DFT results

formula, space group, system, functional, result
Ca4Al3CrSiBO14, P1, -, r2SCAN+U, conduction-band effective mass along a 3.9 m₀
LuSF, "R3̄m, #166", -, r2SCAN meta-GGA, pressure derivative of the highest mode frequency 3.4 cm-1/GPa; mode gamma of the highest-energy phonon 0.64; lowest mode Grüneisen constant from 50 cm-1 upwards 0.64; bulk modulus 90 GPa
Mo0.762Nb0.238Si2, P6222, random alloy, r2SCAN meta-GGA, mean separation between nearest-neighbor molybdenum and silicon atoms 2.63 Å; mean separation between nearest-neighbor niobium and silicon atoms 2.65 Å
Sc2Pt2Ga3Ge, Cm, -, r2SCAN meta-GGA, D(E_F) 0.24 per eV per atom
In₂CuAu, "Amm2, #38", -, r2SCAN meta-GGA, lowest optical phonon frequency at Γ (imaginary shown as negative) 50.70 1/cm
D022 TiAl3, I4/mmm, "(101) surface, ending in Al over Ti", r2SCAN meta-GGA, vacuum work function 4.41 eV
SrAg₂ZrF₈, "Pmmm, #47", -, r2SCAN meta-GGA, linear pressure coefficient of E_g -12.3 meV/GPa; computed band gap volume deformation potential 0.89 eV; computed rate of change of the minimum vertical gap with the natural logarithm of volume 0.99 eV; bulk modulus −V(∂P/∂V) 72.2 GPa
CSi₅, "R32, #155", -, DFT (PBEsol), Hill shear modulus 72.08 GPa; Hill-averaged Young's modulus 177.7 GPa; elastic modulus C11 221.5 GPa; elastic modulus C12 69.41 GPa; elastic modulus C13 35.06 GPa; elastic modulus C33 274.7 GPa